Simulation summary

r2SCAN meta-GGA gives Ti4TaPt5 (P4/mmm) a worst-axis ρ<sub>0λ</sub> of 12.0 ×10⁻¹⁶ Ω m².

r2SCAN+U gives Mg2NiWO6 (P21/c) an antiferromagnetic-to-paramagnetic transition temperature of 19 K, a mean-field transition temperature T<sub>MF</sub> of 28 K, a paramagnetic Curie temperature θ<sub>p</sub> of -37 K, an energy span of the magnon dispersion of 8.3 meV, a maximum magnon velocity of 5.4 km s⁻¹ and a minimum magnon velocity v<sub>min</sub> of 3.9 km s⁻¹.